Task: estimate the DFT-r2SCAN result for MoGa12 (space group Im-3m).
Answer: bulk elastic modulus 85 GPa

Task: estimate the DFT-r2SCAN result for intermetallic ScIrZn4 (space group F-43m, no. 216).
Answer: bulk elastic modulus 148 GPa

Q: What does DFT-r2SCAN give for Zr4C2SbP (space group P-6m2, no. 187)?
A: The bulk elastic modulus is 157 GPa.

Task: estimate the DFT-r2SCAN result for intermetallic CaAgAl (space group Pnma, no. 62).
Answer: bulk elastic modulus 58 GPa

Q: What does DFT-r2SCAN give for copper mercury tin sulfide (Cu2HgSnS4) (space group I-42m, no. 121)?
A: The bulk elastic modulus is 71 GPa.

Task: estimate the DFT-r2SCAN result for yttrium zirconium nitride (YZr5N6) (space group C2/m, no. 12).
Answer: bulk elastic modulus 246 GPa

Task: estimate the r2SCAN+rVV10 result for K4NaI5 (space group R-3m).
Answer: bulk elastic modulus 15 GPa

Task: estimate the DFT-r2SCAN result for calcium vanadium fluoride (CaVF5) (space group C2/c, no. 15).
Answer: bulk elastic modulus 81 GPa

Q: What does vdW-DF-cx give for rutile-type ZnF2?
A: The bulk elastic modulus is 106 GPa.
As measured, it has a bulk modulus of 105 GPa.

Q: What does DFT-r2SCAN give for ordered Mg0.25Zn0.75Zr (space group P4/mmm, no. 123)?
A: The bulk elastic modulus is 101 GPa.

Q: What does DFT-r2SCAN give for intermetallic Ta6OsPt (space group Pm-3, no. 200)?
A: The bulk elastic modulus is 254 GPa.

Q: What does DFT-r2SCAN give for Rb3ClBr2 (space group P-3m1)?
A: The bulk elastic modulus is 15 GPa.

Q: What does DFT-r2SCAN give for Pt4CuAu4Hg3 (space group P3m1)?
A: The bulk elastic modulus is 157 GPa.

Task: estimate the r2SCAN+rVV10 result for ordered Sc2Te2.5Se0.5 (space group C2/m, no. 12).
Answer: bulk elastic modulus 42 GPa

Task: estimate the DFT-r2SCAN result for GeIrS (space group P21/c, no. 14).
Answer: bulk elastic modulus 157 GPa

Q: What does r2SCAN+rVV10 give for barium hafnium sulfide (Ba6Hf5S16) (space group I4/mmm, no. 139)?
A: The bulk elastic modulus is 76 GPa.

Task: estimate the DFT-PBEsol result for MnPd2PtNi4 (space group P4/mmm).
Answer: bulk elastic modulus 202 GPa

Q: What does DFT-r2SCAN give for NaCeS2 (space group R-3m)?
A: The bulk elastic modulus is 42 GPa.

Task: estimate the DFT-r2SCAN result for barium platinum tantalum oxide (BaPtTaO6) (space group P312, no. 149).
Answer: bulk elastic modulus 94 GPa

Q: What does r2SCAN+rVV10 give for Sr2MgAsP (space group Cmc21, no. 36)?
A: The bulk elastic modulus is 46 GPa.

Q: What does MACE-MPA-0 (machine-learned potential) give for iron cobalt silicide (FeCo4Si) (space group C2/m, no. 12)?
A: The bulk elastic modulus is 205 GPa.

Task: estimate the DFT-HSE06 result for intermetallic ZnSc2In (space group Pmmm, no. 47).
Answer: bulk elastic modulus 76 GPa

Task: estimate the DFT-r2SCAN result for calcium rhodium platinum germanide (Ca2RhPtGe4) (space group Amm2, no. 38).
Answer: bulk elastic modulus 73 GPa

Q: What does r2SCAN+rVV10 give for Ir3AuBi8 (space group R-3)?
A: The bulk elastic modulus is 95 GPa.